Calculated properties

compound, symmetry, method, unit cell volume (24 atoms) [Å³], volume per atom [Å³]
BaSr2La2ThTe6, P-4m2, r2SCAN+rVV10, 844.8, 35.20